DFT results

Li$_2$MnFeO$_4$ [P-42$_1$m, tetragonal] by r²SCAN+U -> largest atomic moment 3.91 μB, magnetisation 0.16 T, lead of parallel spins over the best other order -97 meV per magnetic atom
Pb$_2$MgOsO$_6$ [I4/m, tetragonal] by r2SCAN meta-GGA (remark: the magnetic order is undecided) -> largest atomic moment 0.84 μB, magnetisation 0.00 T, size of the spin polarisation at Fermi level 0.0 %, lead of parallel spins over the best other order -3 meV per magnetic atom
Ag2NiBr6 [R-3] by r²SCAN+rVV10 -> largest atomic moment 1.55 μB, magnetisation 0.20 T, size of the spin polarisation at Fermi level 87 %, lead of parallel spins over the best other order 11 meV per magnetic atom
Eu2SbI [R-3m] by r²SCAN+rVV10 (remark: the magnetic order is undecided) -> largest atomic moment 6.91 μB, magnetisation 0.00 T, size of the spin polarisation at Fermi level 0.0 %, lead of parallel spins over the best other order -2 meV per magnetic atom
Ca2CrMoO6 [P21/c] by r²SCAN+U -> largest atomic moment 2.34 μB, magnetisation 0.00 T, lead of parallel spins over the best other order -31 meV per magnetic atom
SrGdCrO4 [C2/m] by r2SCAN meta-GGA -> largest atomic moment 6.86 μB, magnetisation 0.91 T, lead of parallel spins over the best other order -51 meV per magnetic atom
Be3CrO5H [P-3m1] by r²SCAN+rVV10 -> largest atomic moment 2.30 μB, magnetisation 0.00 T, lead of parallel spins over the best other order -153 meV per magnetic atom
NaBaFe$_4$O$_8$ [P-31m, trigonal] by r²SCAN+U -> largest atomic moment 3.68 μB, magnetisation 0.05 T, size of the spin polarisation at Fermi level 8 %, lead of parallel spins over the best other order -192 meV per magnetic atom